Computed values

According to r2SCAN+DMFT at 600 K with no U on the anions, paramagnetic, from the conductivity under 0.5 eV, δ′-Ti2N has a ħω_p (DMFT, σ(ω) integrated from 0 to 0.5 eV) of 3.53 eV.